At the r²SCAN level, TlAs2O6 (space group P-31m) (T = 300 K) shows a lattice thermal conductivity (a) of 8.1 W/(m K), a lattice thermal conductivity (b) of 8.1 W/(m K) and a lattice thermal conductivity (c) of 0.87 W/(m K).